| Compound | Symmetry | Method | Result |
|---|---|---|---|
| CrUSe4 | P2/m | r2SCAN+rVV10 | mh* (DOS) 1.6 m0; effective valence band density of states (300 K) 5e+19 per cm³; energy separation to the next valence band of the same spin 0.15 eV |
| In4Al3As2Bi5 | R3m | PET-OMat-S (machine-learned potential) | lowest zone-centre optic mode frequency (negative when imaginary) 16.25 1/cm |